Computed values

## Fe4Ac2Ba2O11 (space group Cmmm)
r²SCAN+U results
⟨V_Bader⟩(Ba): 21.6 Å^3
⟨V_Bader⟩(Fe): 8.2 Å^3
⟨V_Bader⟩(Ac): 19.8 Å^3
⟨V_Bader⟩(O): 12.7 Å^3

## Mo2Se3S (space group P3m1), S on Mo's site, site 1a at 0 0 0
r²SCAN+rVV10 with HSE06 band edges results
remark: further charges may be stable
ZPL position for hole capture by a center of charge -1: 0.71 eV
structural relaxation energy after a defect of charge -1 captures a hole: 0.03 eV
PL peak position for radiative hole capture by the -1 charge state: 0.68 eV
spectral width of the emission at room temperature (h⁺ capture, initial q = -1): 0.09 eV

## VK3Se4 (space group I-43m)
DD-r²SCANH results
calculated band-gap energy: 2.8 eV

## LaCd3Al2 (space group P6/mmm)
rev-vdW-DF2 results
lowest optical-branch frequency at the BZ center (negative for an imaginary mode): 18.25 1/cm

## ordered Hg0.5Cd0.5Se0.5S0.5 (space group R3m), negative charge carriers (e⁻)
r²SCAN+SOC results
remark: The undoped crystal's own electrons and holes change the coefficient by 10 μV/K or more up to 10¹⁸ per cm³ at 600 K and up to 10¹⁹ at 900 K, and the second set's often at heavier doping and lower temperature too. Those values hang on the gap, and on giving electrons and holes the same relaxation time. r2SCAN usually makes a gap too narrow. HSE06 gives these bands a gap of 0.58 eV
absolute Seebeck coefficient S(T = 300 K) at doping level N = 1e+18 cm⁻³: -117 μV/K
absolute Seebeck coefficient S(T = 300 K) at doping level N = 1e+19 cm⁻³: -44 μV/K

## ordered Hg0.5Cd0.25Zn0.25Se (space group P-42m)
r²SCAN+rVV10 results
rigidity modulus: 16 GPa
elastic modulus: 44 GPa

## Mn5CuBr12 (space group C2/m)
r²SCAN+U+rVV10 results
Cu-site V_zz: 17.2 ×10²¹ V/m²
EFG asymmetry parameter η at the Cu site: 0.00
absolute value of the nuclear quadrupole coupling constant of copper: 91.3 MHz
highest Cu NQR frequency: 45.7 MHz

## AgGe2O6As (space group C2/c)
r2SCAN meta-GGA results
46 component of the elastic stiffness tensor in Voigt notation: 2.9 GPa

## Ni16Mg6As7 (space group Fm-3m)
r2SCAN meta-GGA results
absorptive part ε_2 of the complex permittivity for 633 nm light: 16

## MgTe (space group F-43m), electrons
r²SCAN+SOC results
absolute Seebeck coefficient S(T = 600 K) at doping level N = 1e+18 cm⁻³: -553 μV/K
absolute Seebeck coefficient S(T = 600 K) at doping level N = 1e+19 cm⁻³: -358 μV/K
absolute Seebeck coefficient S(T = 600 K) at doping level N = 1e+20 cm⁻³: -180 μV/K
absolute Seebeck coefficient S(T = 600 K) at doping level N = 1e+21 cm⁻³: -60 μV/K

## CdGeN2 (space group I-42d)
r²SCAN+D3(BJ) results
calculated lowest direct bandgap: 1.275 eV

## Sn3InTe4 (space group P4/mmm)
r²SCAN+rVV10 results
spectral reflectance R(λ) at 450 nm: 67 %
spectral reflectance R(λ) at 550 nm: 69 %
spectral reflectance R(λ) at 633 nm: 70 %
spectral reflectance R(λ) at 650 nm: 70 %

## cubic CdCsCl3
DFT (PBEsol) results
remark: without LO-TO splitting
highest-frequency Γ mode without LO–TO splitting: 235 1/cm

## C14H18MgO6 (space group P21/c)
r²SCAN+rVV10 shifted to the HSE06 gap results
refractive index n for 589 nm light polarised at 8° to the c axis: 1.61
589 nm index of refraction with vibration direction approximately normal to (100): 1.77
real part of the refractive index for E ∥ b at 589 nm: 1.88

## Ni4IrPd3 (space group I4/mmm)
r2SCAN meta-GGA results
remark: metallic, and in good metals electrons carry most of the heat
B/G: 2.52
v_l: 5.12 km/s
shear sound velocity: 2.61 km/s
Debye velocity: 2.92 km/s
Debye temperature θ_D: 371 K
κ_L,min: 1.0 W m-1 K-1

## Pd4CaP2 (space group P4_2/mnm), (001) surface, thickness t = 9.2 Å
HISS results
calculated band-gap energy: 0.0 eV

## GaFeMn2 (space group Imm2)
r2SCAN meta-GGA results
rigidity modulus: 70 GPa

## Gd3Ag2Al7 (space group R-3m)
r2SCAN meta-GGA results
11 component of the elastic stiffness tensor in Voigt notation: 169 GPa
12 component of the elastic stiffness tensor in Voigt notation: 38.6 GPa
13 component of the elastic stiffness tensor in Voigt notation: 53.8 GPa
33 component of the elastic stiffness tensor in Voigt notation: 175 GPa
44 component of the elastic stiffness tensor in Voigt notation: 61.0 GPa
14 component of the elastic stiffness tensor in Voigt notation: -3.1 GPa

## La2MgRh4As3 (space group P-4m2)
r2SCAN meta-GGA results
5d orbital population per La atom (occupied states): 2.2
normalized first moment of the occupied La 5d projected density of states about E_F: -2.84 eV
4f orbital population per La atom (occupied states): 0.2
normalized first moment of the occupied La 4f projected density of states about E_F: -1.95 eV
4d orbital population per Rh atom (occupied states): 8.4
normalized first moment of the occupied Rh 4d projected density of states about E_F: -2.78 eV

## C14H12CoN4O5 (space group C2/m)
r²SCAN+rVV10 results
magnetization M: 0.1 μ_B/atom

## PbBi2O4 (space group C2/m)
r²SCAN+rVV10 results
conduction-band effective mass: 0.83 mₑ

## AgTe2 (space group Pa-3)
r²SCAN+rVV10 results
4d orbital population per Ag atom (occupied states): 9.8
normalized first moment of the occupied Ag 4d projected density of states about E_F: -4.51 eV
5s orbital population per Te atom (occupied states): 1.9
normalized first moment of the occupied Te 5s projected density of states about E_F: -11.44 eV
5p orbital population per Te atom (occupied states): 4.3
normalized first moment of the occupied Te 5p projected density of states about E_F: -3.04 eV

## Ir4NiLa2Ge3 (space group P-4m2)
r2SCAN meta-GGA results
PDOS(E_F) of lanthanum 5d orbitals per eV per atom of La: 0.46
PDOS(E_F) of lanthanum 4f orbitals per eV per atom of La: 0.075
PDOS(E_F) of nickel 3d orbitals per eV per atom of Ni: 0.99
PDOS(E_F) of iridium 5d orbitals per eV per atom of Ir: 0.37
PDOS(E_F) of germanium 4s orbitals per eV per atom of Ge: 0.049
PDOS(E_F) of germanium 4p orbitals per eV per atom of Ge: 0.27

## Sr2YNbO6 (space group P21/c)
r2SCAN meta-GGA results
static dielectric constant: 31
experiment: static permittivity = 32 (ceramic, microwave frequency)

## ReCrLi4O6 (space group C2)
r²SCAN+U shifted to the HSE06 gap results
long-wavelength index of refraction: 2.16
high-frequency relative permittivity: 4.68
refractive index at 589 nm: 1.73
birefringence Δn at long wavelengths: 0.226
double refraction for 589 nm light: 1.131
absorption threshold for vertical transitions at α = 1 μm⁻¹: 1.78 eV

## SnI2O6F2 (space group P2_1), at a temperature of 300 K
r²SCAN+rVV10 results
lattice heat conductivity: 2.9 W m-1 K-1
lattice thermal conductivity without isotope scattering: 2.9 W m-1 K-1
lattice thermal conductivity at a grain size of 100 nm: 2.3 W m-1 K-1
lattice thermal diffusivity: 1.3 mm²/s
C_V per unit volume: 2.22 MJ/(m³ K)
anharmonic phonon linewidth as a percentage of phonon frequency (weighted by heat capacity): 2.2

## anti-Ruddlesden-Popper Ca4P2O(001) covered by tetragonal HgI2(001)
r²SCAN+rVV10 with HSE06 band edges results
valence band offset of HgI2 with respect to Ca4P2O: -0.738 eV
conduction band offset of HgI2 with respect to Ca4P2O: -1.00 eV

## ordered Mg0.75Hg0.25S (space group P-43m), (210) surface, top layer a half-occupied layer of Mg, then S, from the bulk band edges
r2SCAN meta-GGA results
CBM depth below vacuum: 4.0 eV

## In3GaO6 (space group R-3), In vacancy
r²SCAN with HSE06 band edges results
number of unpaired electrons (q = +1): 2
number of unpaired electrons (q = 0): 1
number of unpaired electrons (q = -1): 0.00
number of unpaired electrons (q = -2): 1
number of unpaired electrons (q = -3): 0.00

## Mg3As2 (space group Ia-3), oxygen-on-arsenic substitution, Wyckoff position 24d at (0.27, 0, 0.25), chemical potential limit that minimizes the defect formation energy
r²SCAN with HSE06 band edges results
defect formation energy of the +1 charge state for E_F at the valence band edge: 0.97 eV
defect formation energy of the 0 charge state for E_F at the valence band edge: 2.56 eV
defect formation energy of the -1 charge state for E_F at the valence band edge: 4.37 eV

## L10 InMg
r2SCAN meta-GGA results
room-temperature resistivity: 5 μΩ cm

## CaCuGe (space group P-6m2)
r2SCAN meta-GGA results
unscreened free-carrier plasma energy ħω_p: 5.24 eV
minimum unscreened plasma energy over polarizations: 4.43 eV
lowest plasmon energy ħω_pl: 2.18 eV
optical transparency window width ΔE above the plasmon: 0.20 eV
solar absorptance α_s (opaque): 41 %